Calculated properties

Compound	Symmetry	Functional	Conventional cell volume [Å³]	Number of atoms in the cell
CuBaO<sub>2</sub>	Cmcm, No. 63	DFT (PBEsol)	257.4	16